Q: What does r2SCAN give for NiCuGaAl (F-43m) (spin-orbit: if heavy)?
A: The ρ_ph(300 K) along the best-conducting direction (r2SCAN, SOC-corrected where applicable) is 6.82 μΩ-cm, the resistivity along the most resistive direction divided by that along the least resistive (r²SCAN, any spin-orbit correction included) is 1.00, the phonon-limited electrical resistivity at 77 K from the Ziman formula is 1.17 μΩ-cm, the d ln ρ_e-ph/dT at T = 300 K (r2SCAN, SOC-corrected where applicable) is 0.359 % per K, the r2SCAN Drude scattering time τ of electrons at 300 K, including any SOC correction is 12.8 fs and the Drude plasma frequency from r2SCAN, SOC-corrected where applicable is 7.48 eV.